Simulation summary

BaTa5Ru4 (space group P4/nmm) by r²SCAN -> volume of the unit cell (20 atoms) 431.0 Å³
Zr2Sc3MgN6 (space group C2/m) by r²SCAN -> volume of the unit cell 275.8 Å³, number of formula units Z 2, volume per atom 11.49 Å³
PbSb2O6 (space group P-31m) by r²SCAN -> unit cell volume 132.4 Å³, number of atoms in the cell 9
Ga10Co2ScY (space group Pmmm) by optB88-vdW -> conventional cell volume (Z = 1) 239.9 Å³
ScRh5Sb (space group P4/mmm) by PBEsol -> volume of the conventional unit cell 112.2 Å³, number of formula units Z 1
MnCo2Ga4 (space group P4/mmm) by PBEsol -> cell volume V (7 atoms) 90.67 Å³
Mg2Ba2Sb2O (space group P6_3/mmc) by PET-OMat-S (machine-learned potential) -> volume of the conventional unit cell (Z = 2) 410.2 Å³
CaAgZnSi2 (space group C2) by r²SCAN -> cell volume (30 atoms) 552.6 Å³
BeH3BO4 (space group P1) by r2SCAN+rVV10 -> unit cell volume 61.29 Å³, number of formula units Z 1
PtMn3 (space group P6_3/mmc) by r²SCAN -> conventional cell volume (8 atoms) 116.4 Å³
Cu2CaSiSe4 (space group I222) by SOGGA -> conventional cell volume 330.6 Å³, number of formula units Z 2, volume per atom 20.66 Å³
Sn4Na3Cl12 (space group Im-3) by r2SCAN+rVV10 -> unit cell volume (38 atoms) 1114 Å³, volume per atom 29.32 Å³